Simulation summary

At the DFT (r2SCAN) level, La₂Pt₅Cu₅ in Pmmm shows a single-crystal elastic constant C11 of 273 GPa, a single-crystal elastic constant C12 of 105 GPa, a single-crystal elastic constant C13 of 106 GPa, a single-crystal elastic constant C22 of 263 GPa, a single-crystal elastic constant C23 of 109 GPa and a single-crystal elastic constant C33 of 245 GPa.

According to r²SCAN+U+rVV10, TiI₂Cl in Amm2 (remark: elastically unstable) has a single-crystal elastic constant C44 of 6.0 GPa, a single-crystal elastic constant C55 of 8.9 GPa and a single-crystal elastic constant C66 of -0.7 GPa.